| Formula | expt. | Method | Remark | Result |
|---|---|---|---|---|
| PtGe2/ZnO(0001) | - | r2SCAN with HSE06 band edges | this method failed its lab check | electron barrier 0.14 eV; hole barrier 2.36 eV |
| MgSb2O6(100) [P42/mnm] with a Pd(111) [Fm-3m] overlayer, lattice match 2 | - | r2SCAN+rVV10 with HSE06 band edges | this method failed a lab check: a barrier's change between two metals on one substrate | electron barrier 0.645 eV; hole barrier 2.63 eV |
| C49-TiSi2 on Si(001), with segregated As | - | r2SCAN with HSE06 band edges | this method failed its lab check | electron barrier 0.59 eV; hole barrier 0.53 eV |
| MgAu/GaN(000-1) | - | r2SCAN with HSE06 band edges | this method failed its lab check | electron barrier 1.29 eV; hole barrier 1.86 eV |
| W on CdTe(001) | W on CdTe: Schottky barrier for holes 1.05 eV | r2SCAN with HSE06 band edges | this method failed a lab check: a barrier's change between two contacts on one III–V crystal; this method failed a lab check: a barrier's change between two nitrides or other such compounds on Si or Ge | electron barrier 0.701 eV; hole barrier 0.542 eV |
| WSi2/Si(100), with Ir segregated at the interface | - | r2SCAN with HSE06 band edges | this method failed its lab check | electron barrier 0.55 eV; hole barrier 0.57 eV |
| HfOs/SiGe(100) | - | r2SCAN with HSE06 band edges | this method failed its lab check | electron barrier 0.61 eV; hole barrier 0.42 eV |
| I4/mmm ZrAl3(001) on Pnma BeAl2O4(010) | - | r2SCAN+rVV10 with HSE06 band edges | this method failed a lab check: a barrier's change between two metals on one substrate | electron barrier 3.06 eV; hole barrier 5.35 eV |
| Cmce CoGe2(201) on F-43m GaP(110) | - | r2SCAN+rVV10 with HSE06 band edges | this method failed a lab check: a barrier's change between two metals on one substrate | electron barrier 1.02 eV; hole barrier 1.19 eV |
| Er3Si5/InP(100) | - | r2SCAN with HSE06 band edges | this method failed a lab check: a barrier's change between two contacts on one III–V crystal; this method failed a lab check: a barrier's change between two nitrides or other such compounds on Si or Ge; 4f levels left out | electron barrier 0.20 eV; hole barrier 1.13 eV |
| Sr2B2O5(001) [P21/c] with an Ag(111) [Fm-3m] overlayer | - | r2SCAN+rVV10 with HSE06 band edges | this method failed a lab check: a barrier's change between two metals on one substrate | electron barrier 2.75 eV; hole barrier 3.42 eV |
| P63mc MoN(10-10) on Fm-3m MgO(100) | - | r2SCAN+rVV10 with HSE06 band edges | this method failed a lab check: a barrier's change between two metals on one substrate | electron barrier 2.08 eV; hole barrier 4.62 eV |
| InF3(01-12) [R-3c] with a V3B2(100) [P4/mbm] overlayer | - | r2SCAN+rVV10 with HSE06 band edges | this method failed a lab check: a barrier's change between two metals on one substrate | electron barrier -0.104 eV; hole barrier 6.54 eV |
| Pm-3m TiTc(100) on I4/mmm Sr3Ti2O7(001) | - | r2SCAN+rVV10 with HSE06 band edges | this method failed a lab check: a barrier's change between two metals on one substrate | electron barrier 0.29 eV; hole barrier 3.16 eV |
| MoSi2/Ge(110) | - | r2SCAN with HSE06 band edges | - | electron barrier 0.55 eV; hole barrier 0.10 eV |
| CaGeN2(100) [I-42d] with a ScAl3(100) [Pm-3m] overlayer | - | r2SCAN+rVV10 with HSE06 band edges | this method failed a lab check: a barrier's change between two metals on one substrate | electron barrier 1.82 eV; hole barrier 2.19 eV |
| Tl(0001)/SnO2(110) interface | - | r2SCAN+rVV10 with HSE06 band edges | - | electron barrier -0.456 eV |
| Si channel with an ErLaO3 dielectric | - | r2SCAN with hybrid band edges | a learned potential made the glass; this method failed its lab check; 4f levels left out | electron barrier 1.56 eV; hole barrier 2.596 eV |
| TiNi2Ga/BP(110) | - | r2SCAN with HSE06 band edges | this method failed its lab check | electron barrier 1.35 eV; hole barrier 0.60 eV |
| SrTiO3(100) [Pm-3m] with a Mo2N(001) [I41/amd] overlayer | - | r2SCAN+rVV10 with HSE06 band edges | this method failed a lab check: a barrier's change between two metals on one substrate | electron barrier 0.200 eV; hole barrier 3.14 eV |
| KO(010) [Cmce] with an Au(100) [Fm-3m] overlayer | - | r2SCAN+rVV10 with HSE06 band edges | this method failed a lab check: a barrier's change between two metals on one substrate | electron barrier 3.27 eV; hole barrier 0.967 eV |
| Si channel with a SiO2 dielectric | the interface of SiO2 with Si: conduction band offset 3.2 eV (SiO2's edge is the higher, (100) face, conventional thermal oxide, assuming tunnelling mass 0.42, Fowler-Nordheim tunnelling) | r2SCAN with hybrid band edges | a learned potential made the glass; this method failed its lab check | electron barrier 3.196 eV |
| Ir(001) on AlN(10−10) (wurtzite structure) | - | r2SCAN+rVV10 with HSE06 band edges | - | electron barrier 3.47 eV |
| InGaSb2(100) [P-4m2] [zincblende (110)] with a Ti6O(0001) [P-31c] overlayer | - | r2SCAN+rVV10 with HSE06 band edges | this method failed a lab check: a barrier's change between two metals on one substrate | electron barrier -0.23 eV; hole barrier 0.34 eV |